Simulation summary

| formula | symmetry | method | softest optical mode frequency at q = 0 (negative if unstable) [1/cm] | coefficient of linear expansion at 300 K averaged over the three principal axes [ppm/°C] | basal-plane linear expansion coefficient α⊥ at 300 K [ppm/°C] | αc at 300 K [ppm/°C] | mode-averaged Grüneisen parameter at T = 300 K | Cp at 300 K [J/(mol K)] |
|---|---|---|---|---|---|---|---|---|
| Al3Ni2Ru | P4/mmm | r2SCAN | 136.2 | 9.322 | 9.211 | 9.545 | 1.745 | 135.42 |